With r²SCAN, we obtain for Sr2RuTaO6 (Fm-3m) a cell volume per atom of 13 Å3/atom.
With r²SCAN, we obtain for CuAu6Sb (P4/mmm) a ⟨q_Bader⟩(Cu) of 0.45 e, a ⟨q_Bader⟩(Au) of -0.17 e and a ⟨q_Bader⟩(Sb) of 0.56 e.
Calculations on InS (indium monosulfide) (R3m) with r²SCAN+SOC yield a Seebeck coefficient S_a of the undoped material at 900 K of -603 μV/K and an intrinsic Seebeck coefficient along the c axis at 900 K of 29 μV/K.
With r²SCAN, we obtain for Fe2AlGe (Fm-3m) a Re ε_r at 633 nm wavelength of 8.4 and an imaginary dielectric function ε_2(633 nm) of 23.
With LDA, we obtain for V2In (Cmcm) a cell volume per atom of 15 Å3/atom.
Calculations on Ca2Ni5Ga4 (Fmmm) with r²SCAN yield a G of 45.9 GPa, a Young modulus of 119 GPa, a Poisson's ratio ν of 0.30, a calculated density of 6.16 g/cc, an incompressibility K of 96.8 GPa and an A_U of 0.48.
With PET-OMat-S (machine-learned potential), we obtain for Ti4Ru2CoCu (Amm2) a ΔH_f of -0.5 eV/atom.
Calculations on CdSeO4·H2O (P21/c) with r²SCAN yield a u_rms(Cd) along a at 298 K of 0.120 Å, an rms displacement u_rms of Cd along [010] at T = 298 K of 0.117 Å, a Cd c-axis RMS displacement at 298 K of 0.120 Å, a u_rms(H) along a at 298 K of 0.161 Å, an rms displacement u_rms of H along [010] at T = 298 K of 0.165 Å and a H c-axis RMS displacement at 298 K of 0.183 Å.
With r²SCAN, we obtain for Ba4Cd2Sb3P (Cm) a lowest q = 0 optical phonon frequency ν_opt (minus sign if imaginary) of 38.86 cm-1.
With r²SCAN, we obtain for CrMnPd4Ga2 (P4/mmm) an Im ε_inter at ħω = 3 eV of 12 and an Im ε_inter at ħω = 5 eV of 7.6.
Calculations on MgMn2GeO6 (R3) with MACE-MPA-0 (machine-learned potential) (remark: not the ground state) yield a cell volume per atom of 10 Å3/atom.
With r²SCAN, we obtain for Mn2Fe3Ga3 (Cm) a cell volume per atom of 13 Å3/atom.